According to r2SCAN+rVV10, AlCl6LiRb2 (Fm-3m) has a maximum chlorine nuclear quadrupole resonance (NQR) frequency of 11.6 MHz.